First-principles data

Calculations on Cl1 Na2 O6 Sc1 (R-3) with r2SCAN meta-GGA yield a unit cell volume (hexagonal axes, Z = 3) of 301.4 Å³.